First-principles data

Mo2 S6 W1 [Cm], 2D sheet, 2 ML by PBE+D3(BJ) -> cleavage energy 0.6 J/m2
Ag1 In1 [P-3m1] by DFT-PBEsol -> resistivity times mean free path, ρλ (in the basal plane) 7.945 10⁻¹⁶ Ω m², resistivity times mean free path, ρλ (along c) 11.76 10⁻¹⁶ Ω m²
Ca2 Cd1 Pb1 [Fm-3m] by DFT-PBE -> formation energy -0.5 eV/atom
FeAl (iron monoaluminide) [P4/mmm] by DFT-r2SCAN -> magnetisation 0.00 T, size of the spin polarisation at Fermi level 0.0 %, lead of parallel spins over the best other order -179 meV per magnetic atom